Computed values

crystal; space group; system; theory; remark; result
TaTi2Zr; Fm-3m, cubic; -; SCAN; -; "electronic density of states near the Fermi level (within about 0.2 eV) 1.954 states/eV per atom; mean Fermi velocity ⟨v_F⟩ 3.164 10⁵ m/s"
Ga6SnTe10; C2, monoclinic; -; r2SCAN+rVV10; -; "maximum M_2 (longitudinal acoustic mode) 504.76 10⁻¹⁵ s³/kg; largest Brillouin scattering figure of merit n⁷p²/ρv 6183 10⁻⁹ m² s/kg; pressure derivative of the average refractive index (dn/dP) 115.62 10⁻³ per GPa; largest stress-optical coefficient 56.98 per TPa"
cubic CaO(100)/hexagonal AlN(10-10) interface; -; -; r2SCAN+rVV10 with HSE06 band edges; -; "valence band discontinuity ΔE_v (positive if higher in CaO) -0.951 eV; conduction band discontinuity ΔE_c (positive if higher in CaO) -1.28 eV"
B5CuO10Tm; Ibam, orthorhombic; -; r2SCAN meta-GGA; -; "C11 124 GPa; C12 67.0 GPa; C13 50.0 GPa; C22 325 GPa; C23 189 GPa; C33 478 GPa"
bct In(101) deposited on tetragonal AlInAs2(112) [zincblende (110)]; -; -; r2SCAN+rVV10 with HSE06 band edges; this method failed a lab check: a barrier's change between two metals on one substrate; "Schottky barrier Φ_n 0.75 eV; Schottky barrier Φ_p 0.65 eV"
Ca6RhAu5; Immm; -; r2SCAN meta-GGA; -; "rhodium 4d occupation number per atom 9.0; Rh 4d-band center vs. E_F (occupied states) -1.56 eV; gold 5d occupation number per atom 9.8; Au 5d-band center vs. E_F (occupied states) -4.79 eV"
Ag2Cu3Ru; P3m1, trigonal; ε_biax = +1.2% in the (0001) plane; MACE-MPA-0 (machine-learned potential); -; cell volume per atom 14.7 Å³/atom
AlBGaSb3; Imm2, orthorhombic; -; r2SCAN meta-GGA; -; cell volume per atom 25.3 Å³/atom